Simulation summary

Q: What does GFN1-xTB (tight binding) give for SnGe$_{3}$ (P$\bar{4}$m2)?
A: The unit cell volume is 104.3 Å³, the number of formula units Z is 1 and the volume per atom is 26.07 Å³.

Q: What does r²SCAN give for ZrCs$_{2}$F$_{6}$ (P6$_{3}$mc)?
A: The unit cell volume is 371.0 Å³ and the number of formula units Z is 2.

Task: estimate the r2SCAN+rVV10 result for Au$_{2}$BaTe$_{2}$ (Fmmm).
Answer: unit cell volume 617.4 Å³ and number of formula units Z 4

Task: estimate the r²SCAN result for Ir4Cu (I4/m).
Answer: unit cell volume (10 atoms) 137.6 Å³

Q: What does r2SCAN+rVV10 give for CoS$_{2}$ (Pa$\bar{3}$)?
A: The unit cell volume (12 atoms) is 166.8 Å³.

Q: What does r2SCAN+D3(BJ) give for antifluorite Li$_{2}$Te (Fm$\bar{3}$m)?
A: The unit cell volume (Z = 4) is 267.1 Å³.

Task: estimate the r2SCANh result for TiGaCdLaO$_{6}$ (Pc).
Answer: unit cell volume (Z = 2) 227.2 Å³

Task: estimate the PET-MAD-S 1.6 (machine-learned potential) result for WRbCs$_{2}$F$_{6}$ (Fm$\bar{3}$m).
Answer: unit cell volume (40 atoms) 820.3 Å³

Task: estimate the SevenNet-l3i5 (machine-learned potential) result for Pt$_{4}$Ni$_{4}$Nb$_{3}$Ta (Pmm2).
Answer: unit cell volume 179.2 Å³ and number of atoms in the cell 12

Q: What does vdW-DF2 give for cubic Mg$_{2}$Si?
A: The unit cell volume (Z = 4) is 263.2 Å³.

Q: What does GGA-PBEsol give for Zn$_{3}$MgCsAs$_{3}$ (Pmm2)?
A: The unit cell volume (Z = 1) is 186.5 Å³ and the volume per atom is 23.32 Å³.

Task: estimate the r2SCAN+D4 result for B1 HfN.
Answer: unit cell volume 92.16 Å³ and number of formula units Z 4

Task: estimate the B3LYP result for brownmillerite Fe$_{2}$Ca$_{2}$O$_{5}$.
Answer: unit cell volume 456.8 Å³ and number of atoms in the cell 36

Q: What does HISS give for Sn$_{4}$Pd$_{7}$NiHf$_{4}$ (P$\bar{4}$3m)?
A: The unit cell volume (Z = 1) is 275.4 Å³.

Q: What does DFT-LDA give for rhombohedral SbI3 (R-3)?
A: The unit cell volume (hexagonal axes, Z = 6) is 913.2 Å³ and the volume per atom is 38.05 Å³.

Task: estimate the r²SCAN result for Pt$_{4}$B$_{3}$ (C2/c).
Answer: unit cell volume 352.5 Å³ and number of atoms in the cell 28